DFT results

r2SCAN+D3(BJ) run on monoclinic ordered Mg0.5Zn0.5I2 (P2/m), two-dimensional structure, 2 layers finished: energy of cleavage = 0.20 J/m2
r2SCAN+D3(BJ) run on TaSnS2Se2 (Pm), sheet, 2 layers finished: energy of cleavage = 0.34 J/m2
PET-OMAD-S+D3(BJ) (machine-learned potential) run on monoclinic GaNbS2Se2 (Pm), two-dimensional structure, 2 layers finished: energy of cleavage = 0.75 J/m2
PBE+D3(BJ) run on rhombohedral WSSe (R3m), two-dimensional structure, 2 layers finished: energy of cleavage = 0.63 J/m2
SevenNet-0+D3(BJ) (machine-learned potential) run on monoclinic ordered Bi2S1.5Se1.5 (C2/m), two-dimensional structure, 2 layers finished: energy of cleavage = 0.36 J/m2
PBE+D3(BJ) run on tetragonal Sb2O2BrI (P4mm), two-dimensional structure, 2 layers finished: energy of cleavage = 0.32 J/m2
PBE+D3 run on monoclinic BiInSe3 (P21/m), two-dimensional structure, 1 layer finished: energy of cleavage = 0.35 J/m2
LDA (VWN) run on 3R graphite (C), two-dimensional structure, 4 layers (remark: doubtful: it includes the strain energy of another functional's geometry) finished: energy of cleavage = 0.16 J/m2
PBE+D3(BJ) run on rhombohedral Bi2Te2S (R3m), two-dimensional structure, 2 layers finished: energy of cleavage = 0.50 J/m2
PBE+D3(BJ) run on rhombohedral Sb2SeTe2 (R3m), two-dimensional structure, 1 layer finished: energy of cleavage = 0.48 J/m2
DFT-LDA run on ZrSn2S6 (C2/m), sheet, 2 layers finished: energy of cleavage = 0.23 J/m2
rev-vdW-DF2 run on orthorhombic SnGeSeTe (Pmc21), two-dimensional structure, 1 layer (remark: doubtful) finished: energy of cleavage = 0.48 J/m2
PBE+D3(BJ) run on rhombohedral Bi2Te3 (R-3m), two-dimensional structure, 2 layers finished: energy of cleavage = 0.46 J/m2
PBE+D3(BJ) run on In2SeS (P3m1), sheet, 3 layers finished: energy of cleavage = 0.29 J/m2
PBE+D3(BJ) run on alpha-SnO, two-dimensional structure, 3 layers finished: energy of cleavage = 0.58 J/m2
PBE+D3(BJ) run on VPtSSe3 (Pm), sheet, 2 layers finished: energy of cleavage = 0.62 J/m2
PET-MAD-S 1.6+D3(BJ) (machine-learned potential) run on BiSbS3 (Cm), sheet, 1 layer finished: energy of cleavage = 0.34 J/m2
PBE+D3(BJ) run on h-GaTe, two-dimensional structure, 3 layers finished: energy of cleavage = 0.31 J/m2
vdW-DF-C09 run on CdI2-type PtSe2, two-dimensional structure, 1 layer finished: energy of cleavage = 0.49 J/m2
PET-OMat-S+D3(BJ) (machine-learned potential) run on orthorhombic Hg2GeO4 (Fddd), two-dimensional structure, 1 layer finished: energy of cleavage = 0.92 J/m2
CHGNet 0.3.0+D3(BJ) (machine-learned potential) run on WMo2S6 (Cm), sheet, 2 layers finished: energy of cleavage = 0.49 J/m2
DFT-LDA run on rhombohedral GeIn2Te4 (R-3m), two-dimensional structure, 2 layers finished: energy of cleavage = 0.23 J/m2
DFT-LDA run on trigonal TiSSe (P3m1), two-dimensional structure, 2 layers finished: energy of cleavage = 0.31 J/m2
PBE+D3(BJ) run on BiNbC2 (R3m), sheet, 3 layers finished: energy of cleavage = 0.61 J/m2